Calculated properties

crystal; space group; functional; result
KBa2CuB12Se2; C2221; DFT-r2SCAN; volume of the unit cell (Z = 4) 985.0 Å³
UNpSe5; P42mc, No. 105; DFT-PBE; volume of the unit cell (14 atoms) 322.0 Å³
SnGeO2; Pmma, No. 51; r²SCAN+rVV10; "volume of the unit cell 123.5 Å³; number of formula units Z 2"
Sr2VO4Cl; Pbcm, No. 57; DFT-r2SCAN; volume of the unit cell (Z = 4) 565.4 Å³
6H-lead iodide; -; vdW-DF3-opt2; "volume of the unit cell 376.9 Å³; number of formula units Z 3"
BiOS; Cmce, No. 64; r²SCAN+rVV10; "volume of the unit cell 442.8 Å³; number of formula units Z 8"
CaPd4Al; Cmmm; DFT-r2SCAN; "volume of the unit cell 211.0 Å³; number of formula units Z 2"
Li2BeGeSe4; Pmn21; r²SCAN+rVV10; volume of the unit cell (16 atoms) 341.3 Å³